Simulation summary

Within r2SCAN, tetragonal Ti₂MoCu in P4/mmm (spin-orbit: if heavy) is found to have a logarithmic mean energy of the phonons that couple in r2SCAN, with any correction for spin-orbit coupling of 16.8 meV, a London penetration depth without defects in r2SCAN, with any correction for spin-orbit coupling of 53 nm, a coherence length without defects in r2SCAN, with any correction for spin-orbit coupling of 86 nm, a spread of the superconducting gap over the Fermi surface in r2SCAN, with any correction for spin-orbit coupling of 75 % and a product of λ and the phonons' mean square energy in r2SCAN, with any correction for spin-orbit coupling of 277 meV².
Within r2SCAN, hcp magnesium (spin-orbit: if heavy) is found to have a logarithmic mean energy of the phonons that couple in r2SCAN, with any correction for spin-orbit coupling of 21.0 meV and a product of λ and the phonons' mean square energy in r2SCAN, with any correction for spin-orbit coupling of 133 meV².